tetragonal Rh2CoSn in I4/mmm, No. 139 by r2SCAN → computed band gap with spin-orbit coupling 0.00 eV
orthorhombic ZnInSnSe4 in Imma, No. 74 by r²SCAN+rVV10 → field gradient Vzz (Zn) 0.69 ×10²¹ V/m², field gradient's asymmetry (Zn) 0.23, quadrupole coupling size (Zn) 2.03 MHz, highest NQR line (Zn) 0.602 MHz, field gradient Vzz (In) 1.66 ×10²¹ V/m², field gradient's asymmetry (In) 0.36
TaCu2Zn in P4/mmm by r2SCAN → states at the Fermi level per eV per atom of its element (Ta 5d) 1.37, states at the Fermi level per eV per atom of its element (Cu 3d) 0.18, states at the Fermi level per eV per atom of its element (Zn 3d) 0.009
tetragonal BaIrZn2Ga in P4/mmm, No. 123 by r2SCAN → electrons per atom (filled shells, Ba 5p) 6.0, band centre from the Fermi level (filled shells, Ba 5p) -14.39 eV, electrons per atom (filled shells, Ir 5d) 8.4, band centre from the Fermi level (filled shells, Ir 5d) -3.12 eV, electrons per atom (filled shells, Zn 3d) 10, band centre from the Fermi level (filled shells, Zn 3d) -7.30 eV
In0.9375Ga0.0625As/InP on AlAs0.3125Sb0.6875(001) by HSE06 + spin-orbit coupling → electron barrier from the first layer into the second 0.469 eV, hole barrier from the first layer into the second 0.358 eV, computed first layer's gap 0.327 eV, computed second layer's gap 1.15 eV
tetragonal Mn4Co3Ni in P4/mmm, No. 123 by PBEsol → density of states within about 0.2 eV of the Fermi level 0.864 states/eV per atom, spin polarisation near the Fermi level 60.63 %, largest spin moment on one atom 3.144 μB, magnetocrystalline anisotropy (positive for an easy axis) -0.002 meV/atom, magnetocrystalline anisotropy per volume (positive for an easy axis) -0.025 MJ/m³, orbital moment of the most magnetic element 0.011 μB
tetragonal SnPbGe2 in P-4m2, No. 115 by LDA → lowest optical phonon at the zone centre (negative if imaginary) 37.41 cm⁻¹
monoclinic CsKNiI4 in P2_1/m, No. 11 by r²SCAN+U+rVV10 → net magnetic moment 0.00 μB per atom
monoclinic InICl2 in C2/m, No. 12 by r²SCAN+rVV10 shifted to the HSE06 gap → refractive index at long wavelengths 1.99, electronic permittivity 3.97, refractive index at 589 nm 2.06, birefringence at long wavelengths 0.145, birefringence at 589 nm 0.183, Abbe number 19
cubic Ni2AgZn in Fm-3m, No. 225, at 16 gigapascals by WC → lowest optical phonon at the zone centre (negative if imaginary) 203.8 cm⁻¹
orthorhombic NaB15 in I2_12_12_1, No. 24 by r²SCAN shifted to the HSE06 gap → computed onset above band gap 0.76 eV, onset of direct absorption at 10 per μm 3.15 eV, direct absorption at 589 nm 0.00 per μm, efficiency of an ideal solar cell 0.5 μm thick by direct absorption 4.6 %
monoclinic BaAgSbSe3 in P2_1/m, No. 11 by r²SCAN+rVV10 → electron mass (along b) 0.14 m_e, electron mass (at 6° from a) 0.42 m_e, electron mass (at 6° from the normal to the ab plane) 8.0 m_e
(110)-oriented tetragonal Sc2RuBi surface in P4/mmm, No. 123, t_film = 6.9 Å by r2SCAN → mean distance to the nearest neighbour 2.840 Å, distance between the film's outermost nuclei 4.879 Å, shortest distance between two atoms 2.583 Å
(102)-oriented tetragonal SrMgSbF surface in P4/nmm, No. 129, terminated by MgF over Sb by r2SCAN → surface energy 0.48 J/m²
Ge2SeS in Pmn21 by r²SCAN+D4 → formation energy -0.25 eV per atom
(001)-oriented orthorhombic SrCaCrF7 surface in Pnma, No. 62, terminated by Ca over 2 F by r²SCAN+U → outer atoms move out from slab middle (Ca) -0.34 Å
rhombohedral Ba2NiRh in R3m, No. 160 by r²SCAN+rVV10 → states at the Fermi level per eV per atom of its element (Ba 5d) 0.26, states at the Fermi level per eV per atom of its element (Ni 3d) 0.23, states at the Fermi level per eV per atom of its element (Rh 4d) 0.21
hexagonal SrZnGa4 in P6/mmm, No. 191 by PBEsol → volume 20.1 Å³ per atom
orthorhombic La2Mg2Te5 in Cmc2_1, No. 36 by r²SCAN+rVV10 → computed band gap 1.17 eV
α-SrCN2 in Pnma, No. 62, copper interstitial defect (Cu_i) by r²SCAN with HSE06 band edges → unpaired electrons (charge +2) 1, unpaired electrons (charge +1) 0.00, unpaired electrons (charge 0) 1, unpaired electrons (charge -1) 0.00
CuPN2 in I-42d, interstitial H, in equilibrium with the phases into which the crystal would decompose by r²SCAN with HSE06 band edges (remark: further charges may be stable) → formation energy with Fermi level in mid gap 2.38 eV
rhombohedral Mg2RhAl3 in R-3m, No. 166 by r²SCAN+SOC → computed band gap 0.00 eV
HfFeGe2 in P4/nmm by r2SCAN → resistivity times mean free path along worst axis 100 ×10⁻¹⁶ Ω m²
Y4Ru3Ga in P4/mmm by r2SCAN → volume 20.3 Å³ per atom